Simulation summary

Crystal  Symmetry  Theory  MLIP-predicted CLTE at T = 300 K, averaged over the three axes [ppm/°C]  MLIP-predicted mean CLTE, 300 K to 1000 K [ppm/°C]  Grüneisen parameter γ at 300 K (MLIP)  αV KT (300 K, ML potential) [MPa/K]  a-axis CTE at 300 K (MLIP) [ppm/°C]  Coefficient of thermal expansion in the b direction at 300 K calculated with a machine learning interatomic potential [ppm/°C]
hexagonal Zr₃V₂Sn₃B  P6₃/mcm  a learned potential, quasi-harmonic to first order, on a structure that the potential relaxed and DFT didn't  8.4  8.9  1.60  3.33  8.2  8.2